Computed values

Within DFT (r2SCAN), B₃Co₇ [P6₃mc, #186] is found to have a per-atom electron population of the occupied Co(3d) states of 7.8, an occupied Co 3d band centre relative to EF of -2.84 eV, a per-atom electron population of the occupied B(2p) states of 2.8 and an occupied B 2p band centre relative to EF of -4.97 eV.